Computed values

compound; space group; case; theory; electronic heat capacity coefficient γ [mJ/(mol K²)]; experiment
VWFe2; P4/mmm; (110) surface, 7.8 Å film; PBEsol+DMFT; 13.896; -
Rh3Ni4; -; (001) film, slab thickness ca. 12 Å, Miller indices {100} referred to the underlying cubic lattice; PBEsol+DMFT; 67.725; -
Rh3Ni; No. 194; under 8 GPa pressure; PBEsol+DMFT; 33.908; -
MgV3Fe8; No. 160; -; PBEsol+DMFT; 140.2; -
Cu7Co; No. 225; lattice parameters set to Rh7Co values; PBEsol+DMFT; 19.072; -
Ti3Cu4; I4/mmm; -; PBEsol+DMFT; 16.135; -
Cr5Co; Cmmm; -; PBEsol+DMFT; 54.858; -
Ru3Ga2Al(010) surface; No. 65; film thickness 12.7 Å; PBEsol+DMFT; 19.854; -
CuO2Br; -; (11-20) film, about 9 Å thick (on the ordered crystal's own axes), with Ag for the outermost Cu; PBEsol+DMFT; 12.080; -
Hf3MoC4; No. 139; -; PBEsol+DMFT; 6.832; -
CaNi2Sb2; No. 139; lattice parameters set to SrNi2Sb2 values; PBEsol+DMFT; 6.490; -
B20 MnSi; -; -; PBEsol+DMFT; 10.742; Sommerfeld coefficient 36 mJ/(mol K²) (B20, helical magnetic state)